- HfN in P6$_{3}$/mmc: r2SCAN, for the best-conducting or the mean polarisation ħω at interband Im ε = 1 (best-conducting or mean polarization) 0.35 eV
- Ca$_{5}$N$_{5}$V in Pbcm: r²SCAN specific heat capacity at constant volume c$_{V}$ (T = 298 K) 0.678 J/g·K
- Al(NH3)2I3 in C2/m: r2SCAN+rVV10 shifted to the HSE06 gap refractive index at 3° from [001] at a wavelength of 589 nm 1.86, principal refractive index at 589 nm (axis close to the bc-plane normal) 2.07, n$_{b}$(589 nm) 2.08
- BeHg$_{3}$S$_{2}$Te$_{2}$ in R3m, on the lattice of BeCd3S2Te2: PBEsol (remark: without LO-TO splitting) highest optical phonon frequency at Γ 583 cm-1
- Co$_{3}$Ni in Pmmm: EAM (force field) lowest optical phonon frequency at Γ (imaginary shown as negative) 127.5 cm-1
- Zn2Mo3O8 in P63mc: r2SCAN+U dE_g/dP -1.4 meV/GPa, calculated change in band gap per unit volumetric strain 0.26 eV, calculated derivative of the smallest direct gap with respect to ln V 0.24 eV, bulk modulus B 187 GPa
- Au$_{7}$Ga$_{3}$ in P6$_{3}$mc: r²SCAN calculated band-gap energy (incl. SOC) 0.00 eV
- β-Ga$_{2}$O$_{3}$, $\mathrm{S_{O}}$–$\mathrm{O_{i}}$ pair: PBE0 (remark: S_O–O_i(+2) has rearranged away from the named sites) pairing energy for $\mathrm{S_{O}}^{2+}$ + $\mathrm{O_{i}}^{0}$ -> ($\mathrm{S_{O}}$-$\mathrm{O_{i}}$)$^{2+}$ (isolated defects minus complex) 2.78 eV
- Ga$_{2}$Ge$_{2}$Se$_{5}$ in Pna2$_{1}$: r²SCAN volume 26.3 Å^3/atom
- Ba$_{2}$FeInO$_{5}$ in Imma, at 300 K: r2SCAN+U ω at 50% κ$_{ph}$ accumulation 53 cm-1, ω at 90% κ$_{ph}$ accumulation 273 cm-1
- Bi$_{2}$NOSr$_{6}$ in Fm-3m: r2SCAN+rVV10 reflectance at a wavelength of 450 nm 32 %, reflectance at a wavelength of 550 nm 24 %, reflectance at a wavelength of 633 nm 16 %, reflectance at a wavelength of 650 nm 14 %
- Bi$_{5}$O$_{12}$Ru$_{2}$ in C2/m, $\mathrm{Vac_{O}}^{0}$, site 8j at 0.15 0.25 0.08, O-rich: r²SCAN formation energy before relaxation 3.26 eV, ΔM$_{tot}$ 0.0 Bohr magnetons